Simulation summary

Within HSE06+SOC, hole carriers in rhombohedral AgTaO3 [R3c] is found to have a thermopower at 300 K for a doping level of 1e+18 cm⁻³ of 769 uV/K, a thermopower at 300 K for a doping level of 1e+19 cm⁻³ of 570 uV/K, a thermopower at 300 K for a doping level of 1e+20 cm⁻³ of 374 uV/K and a thermopower at 300 K for a doping level of 1e+21 cm⁻³ of 187 uV/K.
Sr2CdO3 [Immm] was studied in r2SCAN, where its cell volume per atom equals 16.3 Å^3/atom.
Within r2SCAN, ScNi5Al4 [P4/mmm] is found to have an unscreened Drude plasma energy of 5.94 eV, a minimum Drude plasma frequency over polarization directions of 4.79 eV, an energy of the lowest-lying plasmon of 17.09 eV, a Q_LSP (−ε′/ε″) at 633 nm of 0.10, a solar absorptance of an opaque sample of 40 % and a luminous transmittance T_lum for a 10 nm thin film of 41 %.
Within r2SCAN, Rh6Zn5In [Immm] is found to have an elastic modulus c44 of 108 GPa, an elastic modulus c55 of 55.4 GPa and an elastic modulus c66 of 108 GPa.
Within r²SCAN+rVV10, TlSn2Te3 [Immm] is found to have an E_f of -0.28 eV/atom.
Sc4NiSi8 [Pmm2] was studied in r2SCAN, where its elastic modulus c11 equals 247 GPa, its elastic modulus c12 equals 57.6 GPa, its elastic modulus c13 equals 39.5 GPa, its elastic modulus c22 equals 197 GPa, its elastic modulus c23 equals 66.3 GPa and its elastic modulus c33 equals 139 GPa.
Zn2GaAl [C2/m] (at 4 GPa) was studied in HSE06, where its cell volume per atom equals 15.4 Å^3/atom.
CuCd2GaSe4 [I-4] (-2.4% biaxial strain in the (110) plane) was studied in HSE06 (remark: without LO-TO splitting), where its highest phonon wavenumber at q = 0 (without LO–TO splitting) equals 253 cm-1.
Within r²SCAN+U, Ca2MnCrO6 [P-1] is found to have a volume dependence of the magnetic moment, ∂ln m/∂ln V of 0.55 and a K of 195 GPa.
Within r²SCAN50, InGa5PSb5 [Pmm2] (remark: doubtful) is found to have a calculated band-gap energy of 2.53 eV.
Within HSE06, Ba3Sr3Sb2P4 [P-62m] is found to have a calculated band-gap energy of 0.94 eV.
Within PBEsol, MgCd2Zn2O5 [R3m] is found to have a lowest Γ-point phonon frequency excluding acoustic modes (imaginary reported as negative) of 32.86 cm-1.
Within r2SCAN, Fe2CoRh9 [P4/mmm] is found to have a density of states at the Fermi energy of 0.82 per eV per atom.
Cu4VO4 [P-1] was studied in r²SCAN+U, where its calculated band-gap energy equals 0.15 eV.
HfSnO4 [Cmmm] (carriers: electrons) was studied in HSE06, where its smallest vertical energy difference, up to 5 eV, between the electron band and the next band near the conduction band edge in HSE06 equals 2.09 eV.
Within r²SCAN+rVV10, Sn2BiSb [R-3m] is found to have an average Sn Bader charge of 0.27 e, an average Bi Bader charge of -0.19 e and an average Sb Bader charge of -0.35 e.